Calculated properties

Task: estimate the r²SCAN result for trigonal Na₂BeSnAs₂ (sodium beryllium tin arsenide) in P3m1.
Answer: conventional cell volume 138.4 Å³ and number of atoms in the cell 6

Task: estimate the RPBE result for Sm-211 (BaSm₂CuO₅).
Answer: volume of the conventional unit cell 551.9 Å³ and number of formula units Z 4